[r2SCAN] NdNiPbSn in Cmcm, no. 63: unit-cell volume = 380.2 Å³, number of formula units Z = 4, volume per atom = 23.76 Å³
[PBEsol] U2PN2 in I4/mmm, no. 139: cell volume = 149.6 Å³, number of atoms in the cell = 10, volume per atom = 14.96 Å³
[MACE-MPA-0 (machine-learned potential)] Li2CaSi in Fm-3m, no. 225: volume of the unit cell = 289.2 Å³, number of atoms in the cell = 16, volume per atom = 18.07 Å³
[r2SCAN] Ba2IrO3 in Immm, no. 71: unit cell volume = 209.4 Å³, number of atoms in the cell = 12
[r2SCAN] BiIn2RuO8 in Cmmm, no. 65: cell volume (Z = 2) = 302.4 Å³
[EAM (force field)] TiMo2 in Cmcm, no. 63: unit-cell volume (12 atoms) = 193.4 Å³
[r2SCAN+U] Fe10OF19 in P1, no. 1: unit cell volume = 363.0 Å³, number of formula units Z = 1, volume per atom = 12.10 Å³
[r2SCAN+rVV10] Pb2(BO3)Br in P321: cell volume (Z = 1) = 142.2 Å³, volume per atom = 20.32 Å³
[LAK] MoTiSiC3 in P3m1, no. 156: unit cell volume = 74.29 Å³, number of atoms in the cell = 6
[r2SCAN+U] Fe11O12 in P-1, no. 2: unit-cell volume = 237.6 Å³, number of formula units Z = 1, volume per atom = 10.33 Å³
[r2SCAN] SrAgSbS3 in P2_1/m, no. 11: conventional cell volume = 291.0 Å³, number of formula units Z = 2
[MACE-MPA-0 (machine-learned potential)] LaTiY2O6 in P3m1, no. 156: volume of the unit cell = 135.9 Å³, number of formula units Z = 1, volume per atom = 13.59 Å³